| crystal | symmetry | functional | unit cell volume [Å³] | number of formula units Z |
|---|---|---|---|---|
| GeSc2S4 | I-4m2 | DFT-PBEsol | 278.1 | 2 |